Simulation summary

Fe4Ni5 (I4/mmm) by DFT-PBEsol => current-weighted average electron MFP ⟨ℓ⟩ at 300 K 56 nm, conductivity spin polarization (σ_maj − σ_min)/(σ_maj + σ_min) 98 %
MnCoSi (P-62m) by DFT-PBEsol => current-weighted average electron MFP ⟨ℓ⟩ at 300 K 3.5 nm, conductivity spin polarization (σ_maj − σ_min)/(σ_maj + σ_min) 51 %
FeNi4 (I4/m) by DFT-PBEsol => current-weighted average electron MFP ⟨ℓ⟩ at 300 K 67 nm, conductivity spin polarization (σ_maj − σ_min)/(σ_maj + σ_min) 96 %
Ni8Ir (I4/mmm) by DFT-PBEsol => current-weighted average electron MFP ⟨ℓ⟩ at 300 K 24 nm, conductivity spin polarization (σ_maj − σ_min)/(σ_maj + σ_min) 79 %
MnRh4In3 (P4/mmm) by DFT-PBEsol => current-weighted average electron MFP ⟨ℓ⟩ at 300 K 36 nm, conductivity spin polarization (σ_maj − σ_min)/(σ_maj + σ_min) 7 %